Calculated properties

Task: estimate the DFT-r2SCAN result for Cu2HgO4 (I41/amd).
Answer: enthalpy of formation -0.52 eV atom⁻¹